{"formula": "orthorhombic perovskite MgTiO₃", "xc": "DFT (r2SCAN)", "volume of the unit cell [Å³]": 196.7, "number of atoms in the cell": 20, "volume per atom [Å³]": 9.833}
{"formula": "orthorhombic K₃Na₂AgTe₃", "sg": "No. 38", "xc": "DFT-PBEsol", "volume of the unit cell [Å³]": 555.3, "number of atoms in the cell": 18, "volume per atom [Å³]": 30.85}
{"formula": "tetragonal GaAlP₂", "sg": "No. 115", "xc": "CHGNet 0.3.0 (machine-learned potential)", "volume of the unit cell [Å³]": 83.63, "number of atoms in the cell": 4}
{"formula": "Ba2ZrTiO6", "sg": "Fm-3m", "xc": "DFT-PBEsol", "volume of the unit cell [Å³]": 546.8, "number of atoms in the cell": 40}
{"formula": "rhombohedral SrZrAs₂", "sg": "No. 166", "xc": "DFT (r2SCAN)", "volume of the unit cell (hexagonal axes) [Å³]": 300.0, "number of atoms in the cell": 12, "volume per atom [Å³]": 25.00}
{"formula": "rhombohedral Pb₃Zn₂S₄Te", "sg": "No. 160", "xc": "DFT (r2SCAN)", "volume of the unit cell (hexagonal axes, Z = 3) [Å³]": 895.2}
{"formula": "monoclinic Zr₃Nb₂N₅", "sg": "No. 12", "xc": "r²SCAN+SOC", "volume of the unit cell [Å³]": 231.0, "number of formula units Z": 2}
{"formula": "tetragonal CO₂", "sg": "No. 96", "xc": "DFT (LDA)", "volume of the unit cell (12 atoms) [Å³]": 87.36}
{"formula": "ZrCoPd2", "sg": "Pc", "xc": "DFT (r2SCAN)", "volume of the unit cell (72 atoms) [Å³]": 1089}
{"formula": "tetragonal ZrPt₂Cu", "sg": "No. 139", "xc": "TM", "volume of the unit cell (Z = 2) [Å³]": 123.4}
{"formula": "orthorhombic BaNiGe", "sg": "No. 62", "xc": "DFT-PBE", "volume of the unit cell (12 atoms) [Å³]": 306.7}
{"formula": "tetragonal YVO₄", "sg": "No. 141", "xc": "DFT (r2SCAN)", "volume of the unit cell [Å³]": 320.1, "number of formula units Z": 4}